At the r2SCAN+D4 level, Y-124 (Ba₂YCu₄O₈) shows an elastic constant C33 of 201 GPa, an elastic constant C44 of 18.1 GPa and an elastic constant C66 of 60.4 GPa.
According to PBEsol, tetragonal LaAg₂Al₂ [I4/mmm, tetragonal] has an elastic constant C33 of 113.8 GPa, an elastic constant C44 of 36.57 GPa, a Drude plasma energy (mean over directions) of 5.158 eV, a Drude plasma energy (in the basal plane) of 4.843 eV, a Drude plasma energy (along c) of 5.736 eV and a resistivity times mean free path, ρλ (mean over directions) of 11.74 10⁻¹⁶ Ω m².